[DFT (r2SCAN)] Zr2Co21B6 in Fm-3m: theoretical band gap = 0.00 eV
[hybrid DFT (HSE06)] palmierite-type Ba₃Nb₂O₈: theoretical band gap = 6.14 eV
[HISS] CdHOBr in P6₃mc, under biaxial strain of +4.5% in the (0001) plane: theoretical band gap = 3.55 eV
[hybrid DFT (HSE06)] Rb5KF5 in C2/m: theoretical band gap = 0.00 eV
[optB88-vdW] (100) K₂SnBr₄ surface in C2/m, 6.2 Å thick layer: theoretical band gap = 2.88 eV
[r2SCAN+U+rVV10] InTiSn2Cl8 in P-1: theoretical band gap = 1.70 eV
[hybrid DFT (HSE06)] NaInSi₂O₆ in C2/c: theoretical band gap = 5.59 eV
[hybrid DFT (HSE06)] Rb3LiMn2Cl9 in P-3m1: theoretical band gap = 0.00 eV